Computed values

Task: estimate the r2SCAN+rVV10 result for AgBSe3Zn in I212121, #24.
Answer: volume of the unit cell (144 atoms) 2892 Å³

Q: What does DFT-PBEsol give for AlGaP2 in P3m1, #156?
A: The volume of the unit cell is 80.99 Å³ and the number of formula units Z is 1.

Q: What does DFT-PBEsol give for Sn2GeSe3 in P-3m1?
A: The volume of the unit cell (6 atoms) is 147.7 Å³.

Task: estimate the PBEsol+D3(BJ) result for wurtzite indium monoantimonide in P63mc, #186.
Answer: volume of the unit cell (4 atoms) 135.1 Å³

Q: What does rev-vdW-DF2 give for PPbSbSi in R3m, #160?
A: The volume of the unit cell (hexagonal axes) is 384.6 Å³ and the number of formula units Z is 3.

Task: estimate the r2SCAN+D3(BJ) result for B1 burnt lime.
Answer: volume of the unit cell (Z = 4) 109.6 Å³

Task: estimate the DFT-PBEsol result for Ag6As5Ca6P in P-6, #174.
Answer: volume of the unit cell 366.8 Å³ and number of atoms in the cell 18

Q: What does DFT-r2SCAN give for Na3O16Ti8 in Pm, #6?
A: The volume of the unit cell (27 atoms) is 289.7 Å³ and the volume per atom is 10.73 Å³.